ScZrTa2C4 (I4/mmm, #139) | DFT (r2SCAN) | absorption of a small sphere in water (400 to 700 nm) 12 μm²/μm³ | absorption of a small sphere in water (700 to 1350 nm) 10 μm²/μm³
MgGaF5 (C2221, #20) | r2SCAN+rVV10 | bulk modulus 93 GPa
MnBe2 (P63/mmc, #194) | DFT (r2SCAN) | electrons per atom (filled shells, Mn 3d) 5.6 | band centre from the Fermi level (filled shells, Mn 3d) -2.83 eV
CsMnICl2 (R-3m, #166) | r2SCAN+U+rVV10 | distance to the next valence band of its spin 0.00 eV